r2SCAN run on BBa₂N₃Sr (space group P4/mmm), (100) facet, half a layer of Ba₂N termination above SrBN₂ (remark: The ionisation energy lies outside the usual range, so it may be wrong) finished: energy separation of unfilled surface states below the conduction-band bottom = 0.60 eV, directionally averaged tensile surface stress = 0.6 N/m
r2SCAN run on Na₂O₄Pd₃ (space group Immm), (011) facet, Pd termination above O finished: energy separation of unfilled surface states below the conduction-band bottom = 0.44 eV, directionally averaged tensile surface stress = 2.0 N/m
r2SCAN+rVV10 run on Br₃InMg (space group Pnma), (100) facet, In termination above Br, Br, Mg, In, Br, Br and Mg finished: energy separation of unfilled surface states below the conduction-band bottom = 0.33 eV, directionally averaged tensile surface stress = 0.2 N/m
r2SCAN+rVV10 run on Ba₄Fe₃Se₁₀ (space group P2₁/c), (010) facet, Se termination above half a layer of Fe, Se, Se, Ba, Ba and Fe finished: energy separation of unfilled surface states below the conduction-band bottom = 0.37 eV, directionally averaged tensile surface stress = 0.3 N/m
r2SCAN run on CuMgO2 (space group Cmme), (201) surface, ending in O over Cu2Mg2O2 finished: energy separation of unfilled surface states below the conduction-band bottom = 0.31 eV, directionally averaged tensile surface stress = 3.6 N/m
r2SCAN run on Ca₂O₅W (space group C2), (001) facet, O termination above Ca finished: energy separation of unfilled surface states below the conduction-band bottom = 0.19 eV, directionally averaged tensile surface stress = 0.4 N/m
r2SCAN run on Al₄As₄CdS (space group R3m), (112̄0) facet, Al4As4CdS termination above Al4As4CdS finished: energy separation of unfilled surface states below the conduction-band bottom = 0.46 eV, directionally averaged tensile surface stress = 0.5 N/m
r2SCAN run on HO₂Y (space group P2₁/m), (100) facet, H termination above 2 O finished: energy separation of unfilled surface states below the conduction-band bottom = 0.35 eV, directionally averaged tensile surface stress = 1.6 N/m